DFT (r2SCAN) predicts that monoclinic Sr2PbPtO6 [P2_1/c, no. 14] has an O 2p orbital occupancy per atom of 5.0 and an occupied O 2p band centre relative to the VBM of -2.83 eV. rVV10 gives trigonal Sn4TiS4Se6 [P3m1, no. 156] (at a pressure of 4 GPa) a frequency of the lowest Γ-point optical mode (negative values denote imaginary frequencies) of 19.11 1/cm. DFT (r2SCAN) gives rhombohedral HfH2Se [R3m, no. 160] a ΔEf of -0.87 eV per atom. DFT (r2SCAN) gives monoclinic Zr5Ta [Cm, no. 8] a CIE 1976 lightness of 79, a CIELAB red-green coordinate a* of 1, a b* coordinate in CIELAB colour space of 1 and a metric chroma C*ab of 2. DFT (r2SCAN) predicts that RhAuZn [P63/mmc] has a shear modulus G of 37.7 GPa, a modulus of elasticity of 105 GPa, a Poisson's ratio of 0.40, a crystallographic density Dx of 13.6 g cm⁻³, an inverse volume compressibility of 173 GPa and a universal anisotropy of 1.2. DFT (r2SCAN) gives TiVCo [Amm2] a Ti-3d N(EF) per eV per Ti atom of 0.76, a V-3d N(EF) per eV per V atom of 0.72 and a Co-3d N(EF) per eV per Co atom of 0.64. DFT (r2SCAN) predicts that the orthorhombic CsRbTlSb(100) surface [Imm2, no. 44] (9.2 Å thin film) has a surface ionization potential (IP) of 2.16 eV. DFT (r2SCAN) predicts that orthorhombic Cs2TaBr2Cl2I2 [Fmmm, no. 69] has a mixing enthalpy with respect to I4/mmm Cs2TaCl4I2 and I4/mmm Cs2TaBr4I2 of -2.355 meV atom⁻¹.